When Si₇C in Pmm2 is calculated with r²SCAN, the unit cell volume (8 atoms) is 138.2 Å³.